r²SCAN+rVV10 gives the PtTe2/ML BiOI junction a unrelaxed work of separation of 0.231 J/m², a spacing of 3.664 Å, a work function of the contact of 4.396 eV and a change of vacuum level on adding the sheet of 0.126 eV.
r²SCAN+rVV10 predicts that the Zn (0001)/ML BiOI junction has a unrelaxed work of separation of 0.305 J/m², a spacing of 3.52 Å, a work function of the contact of 4.34 eV and a change of vacuum level on adding the sheet of 0.111 eV.
r²SCAN+rVV10 predicts that the Ni (111)/ML phosphorene junction (remark: the sheet didn't stay whole) has a unrelaxed work of separation of 2.99 J/m², a spacing of 1.81 Å, a work function of the contact of 4.94 eV and a change of vacuum level on adding the sheet of -0.336 eV.
r²SCAN+rVV10 predicts that the NiAl (110)/ML SnS junction has a unrelaxed work of separation of 1.07 J/m², a spacing of 2.53 Å, a work function of the contact of 4.89 eV and a change of vacuum level on adding the sheet of -0.688 eV.
r²SCAN+rVV10 predicts that the Ti (10-11)/ML WSe2 junction has a unrelaxed work of separation of 1.741 J/m², a spacing of 2.061 Å, a work function of the contact of 4.129 eV and a change of vacuum level on adding the sheet of 0.106 eV.
r²SCAN+rVV10 predicts that the NiTe2/ML PtTe2 junction has a unrelaxed work of separation of 0.394 J/m², a spacing of 3.082 Å, a work function of the contact of 4.665 eV and a change of vacuum level on adding the sheet of -0.166 eV.
r²SCAN+rVV10 predicts that the Ga (010)/ML SnO junction has a unrelaxed work of separation of 0.897 J/m², a spacing of 2.422 Å, a work function of the contact of 4.868 eV and a change of vacuum level on adding the sheet of -1.032 eV.
r²SCAN+rVV10 predicts that the Cr (110)/ML GaS junction has a unrelaxed work of separation of 1.53 J/m², a spacing of 2.12 Å, a work function of the contact of 5.07 eV and a change of vacuum level on adding the sheet of -0.649 eV.
r²SCAN+rVV10 predicts that the ZrSiSe/ML MoS2 junction has a unrelaxed work of separation of 0.295 J/m², a spacing of 3.375 Å, a work function of the contact of 4.911 eV and a change of vacuum level on adding the sheet of 0.126 eV.
r²SCAN+rVV10 gives monolayer ZrS3 on CuZn(110) a unrelaxed work of separation of 0.612 J/m², a spacing of 2.63 Å, a work function of the contact of 4.80 eV and a change of vacuum level on adding the sheet of -0.133 eV.
r²SCAN+rVV10 predicts that the Ru (0001)/ML HfSe2 junction has a unrelaxed work of separation of 1.391 J/m², a spacing of 2.344 Å, a work function of the contact of 5.068 eV and a change of vacuum level on adding the sheet of -0.206 eV.
r²SCAN+rVV10 predicts that the TiTe2/ML GeS junction has a unrelaxed work of separation of 0.312 J/m², a spacing of 3.321 Å, a work function of the contact of 5.021 eV and a change of vacuum level on adding the sheet of -0.048 eV.
r²SCAN+rVV10 predicts that the Pd (111)/ML PtSe2 junction has a unrelaxed work of separation of 1.74 J/m², a spacing of 2.19 Å, a work function of the contact of 5.30 eV and a change of vacuum level on adding the sheet of -0.174 eV.
r²SCAN+rVV10 gives the TaC (100)/ML MoSSe (Se side down) junction a unrelaxed work of separation of 0.615 J/m², a spacing of 3.121 Å, a work function of the contact of 3.624 eV and a change of vacuum level on adding the sheet of 1.136 eV.
r²SCAN+rVV10 predicts that the Ru (0001)/ML Sb2Te3 junction (remark: the sheet didn't stay whole) has a unrelaxed work of separation of 2.10 J/m², a spacing of 2.30 Å, a work function of the contact of 4.97 eV and a change of vacuum level on adding the sheet of -0.578 eV.
r²SCAN+rVV10 predicts that the PdTe2/ML PtS2 junction has a unrelaxed work of separation of 0.280 J/m², a spacing of 3.272 Å, a work function of the contact of 4.794 eV and a change of vacuum level on adding the sheet of 0.243 eV.
r²SCAN+rVV10 gives the Hf (0001)/ML HfS2 junction (remark: the sheet didn't stay whole) a unrelaxed work of separation of 2.804 J/m², a spacing of 1.985 Å, a work function of the contact of 4.547 eV and a change of vacuum level on adding the sheet of 0.410 eV.
r²SCAN+rVV10 predicts that monolayer SnSe on Pd(110) (remark: the sheet didn't stay whole) has a unrelaxed work of separation of 3.34 J/m², a spacing of 1.36 Å, a work function of the contact of 4.87 eV and a change of vacuum level on adding the sheet of -0.472 eV.
r²SCAN+rVV10 gives the Co (0001)/ML SnO junction a unrelaxed work of separation of 1.55 J/m², a spacing of 2.33 Å, a work function of the contact of 5.01 eV and a change of vacuum level on adding the sheet of -1.23 eV.
r²SCAN+rVV10 predicts that monolayer α-In2Se3 (octahedral In down) on HfN(100) (remark: the sheet didn't stay whole) has a unrelaxed work of separation of 2.648 J/m², a spacing of 2.652 Å, a work function of the contact of 2.295 eV and a change of vacuum level on adding the sheet of 1.640 eV.
r²SCAN+rVV10 gives monolayer GaS on Ti2CCl2 a unrelaxed work of separation of 0.232 J/m², a spacing of 3.42 Å, a work function of the contact of 4.54 eV and a change of vacuum level on adding the sheet of 0.0389 eV.
r²SCAN+rVV10 predicts that monolayer PdS2 on Ti(0001) (remark: the sheet didn't stay whole) has a unrelaxed work of separation of 7.40 J/m², a spacing of 1.45 Å, a work function of the contact of 4.61 eV and a change of vacuum level on adding the sheet of 0.785 eV.